First-principles data

## Mg₅Si₃ [#140]
r²SCAN results
mean atomic volume: 19.3 Å³/atom